First-principles data

SnCu6O3 (R-3), (11-20) facet by r2SCAN => specific surface energy 1.1 J/m2
Al4GaP2As3 (Imm2), (100) facet, 4.0 Å film by r2SCAN => specific surface energy 0.7 J/m2
SnCdSb2 (P2_1/c), (001) facet by r2SCAN+rVV10 => specific surface energy 0.4 J/m2
Pd8SbP2 (C2/m), (100) facet, 3.5 Å film by LDA (remark: doubtful: it includes the strain energy of another functional's geometry) => specific surface energy 1.8 J/m2
mu-Co7Nb6 (R-3m), (01-12) facet by r2SCAN+rVV10 => specific surface energy 3.0 J/m2
Bi3SmO4Cl4 (P4mm), (001) facet by r2SCAN => specific surface energy 0.1 J/m2
MnRhSb (F-43m), (110) surface, 6.4 Å film by r2SCAN => specific surface energy 1.2 J/m2
AlMg2AgSe4 (I-42m), (001) facet by r2SCAN+rVV10 => specific surface energy 0.8 J/m2
Re2Ba2O9 (P2_12_12_1), (011) facet by PBEsol => specific surface energy 0.3 J/m2
AgBaAs (P6_3/mmc), (10-12) facet by r2SCAN => specific surface energy 0.6 J/m2
Cr3ZnO4 (Cm), (20-1) facet by r2SCAN (remark: perhaps lowered by a distortion) => specific surface energy 0.4 J/m2
YTaN2 (Pnma), (014) surface by r2SCAN => specific surface energy 2.0 J/m2